C15 NdPt2(110) on top of α-Li3N(10-10); r²SCAN+rVV10 (remark: this method failed a lab check: work of separation); work of separation 1.64 J/m²
P-6m2 WC(10-10) on C2/m CuAl(001); r²SCAN+rVV10; work of separation 3.64 J/m²; shortest distance across 2.08 Å; contact potential 1.47 eV
I4/mmm In(101) on I4/mmm ZrH2(101), fit 3; r²SCAN+rVV10; work of separation 1.70 J/m²; shortest distance across 2.75 Å; contact potential 0.0854 eV
Pm-3m LaMg(111) on Pm-3m Ni3Si(111); r²SCAN+rVV10; work of separation 2.77 J/m²; shortest distance across 2.42 Å; contact potential -2.66 eV
tetragonal Sm2O2Te(102) on top of cubic SrTiO3(100); r²SCAN+rVV10; work of separation 1.77 J/m²; shortest distance across 1.88 Å; interface dipole -0.655 eV
P63/mmc Pt2Si3(10-10) on Pnma Sb2Se3(100); r²SCAN+rVV10 (remark: this method failed a lab check: work of separation); work of separation 0.67 J/m²
W(110) on VB(111) (CrB structure); r²SCAN+rVV10; work of separation 5.57 J/m²; work of adhesion (at most twice the metal's surface energy) 5.57 J/m²; contact angle 65 degrees; spacing 1.72 Å
FeNiTe4 bilayer; r²SCAN+rVV10 (remark: this method failed a lab check: work of separation); work of separation 0.492 J/m²
cubic KCl(110) on top of β-Ba2TiO4(10-1); r²SCAN+rVV10; work of separation 0.681 J/m²; shortest distance across 2.57 Å; interface dipole 0.255 eV
Rh(111) coating on WO3(−101) (monoclinic tungsten trioxide type); r²SCAN+rVV10 (remark: this method failed a lab check: a work of adhesion's change between two substrates); work of separation 0.74 J/m²; work of adhesion (at most twice the metal's surface energy) 0.74 J/m²; contact angle 136 degrees
trigonal Te(10-10) on top of tetragonal HfO2(001); r²SCAN+rVV10; work of separation 0.306 J/m²; shortest distance across 3.00 Å
monoclinic BiO2(111) on top of monoclinic Nb2O5(111); r²SCAN+rVV10; work of separation 1.79 J/m²; shortest distance across 1.97 Å; interface dipole 0.226 eV
Pm-3m TmIn3(110) on Pm-3m Cu3Au(110); r²SCAN+rVV10; work of separation 2.50 J/m²; shortest distance across 2.59 Å; contact potential -1.16 eV
trigonal Ti6O(0001) on top of hexagonal Ru(0001), lattice match 2; r²SCAN+rVV10; work of separation 5.84 J/m²; shortest distance across 2.36 Å; contact potential -0.499 eV
cubic GaAs(111)B on top of wurtz-stannite Cu2HgSiSe4(010); r²SCAN+rVV10; work of separation 0.78 J/m²; shortest distance across 2.35 Å; interface dipole 0.23 eV
monoclinic TaTe2(20-1) on top of B27-TiB(101); r²SCAN+rVV10; work of separation 2.17 J/m²; shortest distance across 2.67 Å; contact potential 1.06 eV
fluorite CaF2(111) on top of palmierite-type Sr3V2O8(0001), lattice match 2; r²SCAN+rVV10; work of separation 0.604 J/m²; shortest distance across 2.29 Å; interface dipole 1.70 eV
fcc Ag(100) on top of cubic SrTiO3(100); r²SCAN+rVV10 (remark: this method failed a lab check: work of separation); work of separation 1.06 J/m²
monoclinic AsS2(100) on top of rhombohedral Al2O3(0001); r²SCAN+rVV10; work of separation 0.672 J/m²; shortest distance across 1.93 Å; interface dipole -0.0391 eV
I4/mmm Ca4As2O(001) on F-43m AlSb(110); r²SCAN+rVV10; work of separation 0.486 J/m²; shortest distance across 2.70 Å; interface dipole -1.58 eV
cubic SrTiO3(100) on top of trigonal Si3N4(10-10), lattice match 2; r²SCAN+rVV10; work of separation 2.19 J/m²; shortest distance across 1.60 Å; interface dipole -2.67 eV
rock-salt CdO(100) on top of tetragonal ZrO2(001); r²SCAN+rVV10; work of separation 1.03 J/m²; shortest distance across 2.07 Å; interface dipole -1.89 eV
Pnma IrSi(010) on Cmc21 BaZnF4(010); r²SCAN+rVV10 (remark: this method failed a lab check: work of separation); work of separation 0.58 J/m²
Fddd TiGe2(010) on P6/mmm ThIr5(10-10); r²SCAN+rVV10; work of separation 3.42 J/m²; shortest distance across 2.42 Å; contact potential -1.07 eV
fcc Al(110) on top of cubic Tl2PtCl6(110); r²SCAN+rVV10 (remark: this method failed a lab check: work of separation); work of separation 0.988 J/m²
orthorhombic CaZrO3(010) on top of cubic SrO(100); r²SCAN+rVV10; work of separation 1.03 J/m²; shortest distance across 2.23 Å; interface dipole 2.17 eV
CsCl-type NdZn(111) on top of α-Ga(100); r²SCAN+rVV10; work of separation 2.22 J/m²; shortest distance across 2.53 Å; contact potential -1.01 eV
TaN(11-20) [P-6m2] on top of C40 NbGe2(0001); r²SCAN+rVV10; work of separation 3.50 J/m²; shortest distance across 2.40 Å; contact potential 0.309 eV
tetragonal CoPt(001) on top of tetragonal ZrS(001); r²SCAN+rVV10; work of separation 2.66 J/m²; shortest distance across 2.76 Å; contact potential 1.93 eV
C15 PrMg2(110) on top of rhombohedral AlF3(11-20); r²SCAN+rVV10 (remark: this method failed a lab check: work of separation); work of separation 0.86 J/m²
hexagonal TaS2(0001) on top of orthorhombic LaYO3(100); r²SCAN+rVV10 (remark: this method failed a lab check: work of separation); work of separation 0.873 J/m²
fcc Ag(100) on top of tetragonal BiOF(001); r²SCAN+rVV10 (remark: this method failed a lab check: work of separation); work of separation 0.628 J/m²